Calculated properties

Crystal  Space group  Method  Result
hexagonal Nb2GaN  P63/mmc  r2SCAN  ⟨V_Bader⟩(Nb) 14.0 Å^3; ⟨V_Bader⟩(Ga) 17.3 Å^3; ⟨V_Bader⟩(N) 10.0 Å^3
triclinic C12H22Br2MgN10O6  P-1  r2SCAN+rVV10  ⟨V_Bader⟩(Mg) 4.6 Å^3; ⟨V_Bader⟩(C) 9.6 Å^3; ⟨V_Bader⟩(O) 19.2 Å^3; ⟨V_Bader⟩(N) 13.2 Å^3; ⟨V_Bader⟩(H) 3.5 Å^3; ⟨V_Bader⟩(Br) 43.4 Å^3
KSrHgI5  C2/c  r2SCAN+rVV10  ⟨V_Bader⟩(K) 25.0 Å^3; ⟨V_Bader⟩(Sr) 20.6 Å^3; ⟨V_Bader⟩(Hg) 28.4 Å^3; ⟨V_Bader⟩(I) 56.2 Å^3
LaAm5N6  C2/m  r2SCAN  ⟨V_Bader⟩(La) 19.2 Å^3; ⟨V_Bader⟩(Am) 18.1 Å^3; ⟨V_Bader⟩(N) 13.8 Å^3
tetragonal BaIn4Sn2  P42/mnm  r2SCAN  ⟨V_Bader⟩(Ba) 30.9 Å^3; ⟨V_Bader⟩(In) 27.9 Å^3; ⟨V_Bader⟩(Sn) 34.7 Å^3
monoclinic BaCuBS3  C2/m  r2SCAN  ⟨V_Bader⟩(Ba) 26.7 Å^3; ⟨V_Bader⟩(Cu) 16.5 Å^3; ⟨V_Bader⟩(B) 4.3 Å^3; ⟨V_Bader⟩(S) 28.4 Å^3
orthorhombic ordered CaGa0.75Al0.25  Pmm2  r2SCAN  ⟨V_Bader⟩(Ca) 16.1 Å^3; ⟨V_Bader⟩(Ga) 37.1 Å^3; ⟨V_Bader⟩(Al) 33.7 Å^3
tetragonal YNi2Zn9  I41/amd  r2SCAN  ⟨V_Bader⟩(Y) 16.4 Å^3; ⟨V_Bader⟩(Ni) 13.8 Å^3; ⟨V_Bader⟩(Zn) 14.4 Å^3